Calculated properties

Zn3(BO3)(PO4) (Cm) by r2SCAN meta-GGA => n (E ∥ b) 1.741, refractive index for light polarized at θ = 12° from z and φ = 0° from x 1.759, refractive index for light polarized at θ = 78° from z and φ = 180° from x 1.764
LaTiNbO6 (C2) by r2SCAN meta-GGA => refractive index for light polarized at θ = 61° from z and φ = 0° from x 2.016, n (E ∥ b) 2.251, refractive index for light polarized at θ = 29° from z and φ = 180° from x 2.283
Sr4Mg3F14 (P-62m) by r2SCAN meta-GGA => n (E ⊥ c) 1.475, n (E ∥ c) 1.466
MoTeSe (R3m) by r2SCAN and r2SCAN+rVV10 => n (E ⊥ c) 4.236, n (E ∥ c) 2.801